{"formula": "KBi(IO3)4", "sg": "P21212", "xc": "r2SCAN+rVV10", "volume of the unit cell (36 atoms) [Å³]": 547.6}
{"formula": "HgZn4S5", "sg": "I-4m2", "xc": "PBE", "volume of the unit cell [Å³]": 428.2, "number of formula units Z": 2}
{"formula": "Sr8PtAu", "sg": "C2/m", "xc": "MS-B86bl", "unit-cell volume [Å³]": 988.8, "number of atoms in the cell": 20}
{"formula": "WSeTe", "sg": "P63mc", "xc": "r2SCAN+rVV10", "unit cell volume [Å³]": 137.9, "number of formula units Z": 2}
{"formula": "PtBi2", "sg": "C2/m", "xc": "r2SCAN+rVV10", "cell volume [Å³]": 306.4, "number of atoms in the cell": 12, "volume per atom [Å³]": 25.53}
{"formula": "CoPdSi2", "sg": "P4mm", "xc": "PET-OMat-S (machine-learned potential)", "unit cell volume [Å³]": 51.49, "number of formula units Z": 1}
{"formula": "RbBePuSe3", "sg": "P21/m", "xc": "r2SCAN+rVV10", "volume of the unit cell [Å³]": 349.8, "number of atoms in the cell": 12}
{"formula": "Cr2CN", "sg": "Pmmn", "xc": "PET-OMat-S (machine-learned potential)", "unit-cell volume [Å³]": 66.15, "number of formula units Z": 2}
{"formula": "CuGeO3", "sg": "P21/c", "xc": "r2SCAN+U", "unit cell volume [Å³]": 204.6, "number of formula units Z": 4}
{"formula": "ZnCN2", "sg": "I-42d", "xc": "r2SCANh", "volume of the unit cell [Å³]": 417.3, "number of atoms in the cell": 32}
{"formula": "TaAu5", "sg": "C2/m", "xc": "r²SCAN", "unit cell volume (Z = 2) [Å³]": 211.5, "volume per atom [Å³]": 17.63}
{"formula": "SnGeO4", "sg": "Pmn21", "xc": "PBEsol", "cell volume V [Å³]": 129.3, "number of atoms in the cell": 12}
{"formula": "Li4Na2HgPb", "sg": "P4/mmm", "xc": "PET-OMat-S (machine-learned potential)", "unit cell volume (Z = 1) [Å³]": 170.7}
{"formula": "V2WO8", "sg": "Cm", "xc": "r2SCAN+rVV10", "unit-cell volume [Å³]": 280.5, "number of formula units Z": 2}
{"formula": "KCuH3", "sg": "I4/mcm", "xc": "PET-OMAD-S (machine-learned potential)", "conventional cell volume (Z = 4) [Å³]": 222.6, "volume per atom [Å³]": 11.13}
{"formula": "As2O5", "sg": "P21/c", "xc": "r²SCAN", "volume of the conventional unit cell [Å³]": 319.2, "number of formula units Z": 4}